Simulation summary

When SiSeS (I212121) (bands: hse06, direction: fastest, kelvin: 300, field: 100, length: 50) is calculated with ensemble Monte Carlo (on r2SCAN's valleys corrected by HSE06) (remark: with couplings borrowed from higher states), the electron mobility along the field by Monte Carlo is 110 cm²/(V s). When holes in La6Al2GeS14 (P3, trigonal) is calculated with HSE06+SOC, the Seebeck coefficient at 300 K (doping 1e+18 per cm³) is 486 μV/K, the Seebeck coefficient at 300 K (doping 1e+19 per cm³) is 293 μV/K, the Seebeck coefficient at 300 K (doping 1e+20 per cm³) is 132 μV/K and the Seebeck coefficient at 300 K (doping 1e+21 per cm³) is 38 μV/K. When Rb3NaCu2P2 (Pm, monoclinic) is calculated with r2SCAN+rVV10 shifted to the HSE06 gap, the calculated onset above band gap is 0.19 eV, the onset of direct absorption at 10 per μm is 2.23 eV and the efficiency of an ideal solar cell 0.5 μm thick by direct absorption is 23.4 %. We ran PET-OMat-S+D3(BJ) (machine-learned potential) on HfZr4S3Se7 (P3m1, trigonal) and found that its lowest optical phonon at the zone centre (negative if imaginary) is 16.82 cm⁻¹. When Au substituting for Cu in Cu2ZnSnS4 (I-42m) (1 in 10) is calculated with r2SCAN, the lattice constant a is 5.421 Å, the lattice constant c is 10.93 Å, the mean distance from the doped site to its 4 nearest neighbours is 2.588 Å and the change in volume per atom is 1.364 %. When TiPt2O6 (P-31m, trigonal) is calculated with PBEsol, the volume is 10 Å³/atom. When Ta3Pd7Au2 (I4/mmm, tetragonal) is calculated with r2SCAN, the unscreened plasma energy of free electrons is 3.97 eV, the least unscreened plasma energy over polarisations is 2.55 eV, the lowest plasmon is 21.20 eV, the sunlight absorbed by an opaque piece is 47 %, the daylight through a 10 nm film is 16 % and the width of hyperbolic range is 0.00 eV. We ran r2SCAN on Cs3Cu8Se6 (C2/m) and found that its reflectance (450 nm) is 24 %, its reflectance (550 nm) is 26 %, its reflectance (633 nm) is 24 % and its reflectance (650 nm) is 24 %. We ran HSE06 on a vacancy of Hf next to a vacancy of O in HfZrO4 (Pc) (an ordered alloy) and found that its transition level above valence band (-2/-3) is 5.00 eV and its transition level below conduction band (-2/-3) is 0.59 eV. We ran r2SCAN with HSE06 band edges on a missing nitrogen atom in Mg3BiN (Pm-3m, cubic) (under the most favorable growth conditions for the defect) (remark: further charges may be stable) and found that its formation energy with Fermi level in mid gap is -0.05 eV. We ran SOGGA11 on Sc3ZrNi2 (P4/mmm, tetragonal) and found that its volume is 20 Å³/atom. We ran r2SCAN+rVV10 on Na2CeNdSe4 (P2/m, monoclinic) and found that its net moment without the 4f moments of Nd is 1 μB per formula unit and its magnetisation without the 4f moments of Nd is 0.054 T.